At the r²SCAN level, Sc₅Sn₄ (P6₃/mcm, #193) shows a N(EF) of 0.66 per eV per atom.
According to r²SCAN, AuTi₃N₂ (P6₃/mmc, #194) has a N(EF) of 0.64 per eV per atom.
At the r²SCAN level, Y₃IrIn₃Si₂ (P6̄2m, #189) shows a N(EF) of 0.22 per eV per atom.
According to r²SCAN, BaRh(PO₄)₂ (C2/m, #12) has a N(EF) of 0.22 per eV per atom.
According to r²SCAN, Rb₃CoAg₂H₉ (R3̄m, #166) has a N(EF) of 0.19 per eV per atom.
According to r²SCAN, Y₂Rh₂Sb (Immm, #71) has a N(EF) of 0.39 per eV per atom.
At the r2SCAN+rVV10 level, K₂PaUTe₄ (P2/m, #10) shows a N(EF) of 0.29 per eV per atom.
At the r²SCAN level, Sm5Rh4 (Pnma) shows a N(EF) of 0.42 per eV per atom.
According to r²SCAN, CaMgZn (Cmcm, #63) has a N(EF) of 0.65 per eV per atom.
According to r²SCAN, YIr₃B₂ (P6/mmm, #191) has a N(EF) of 0.30 per eV per atom.
According to r2SCAN+U, MgCo4P12O36 (P1) has a N(EF) of 0.27 per eV per atom.
According to r2SCAN+rVV10, La₄GeBiS₂ (P2/m, #10) has a N(EF) of 0.31 per eV per atom.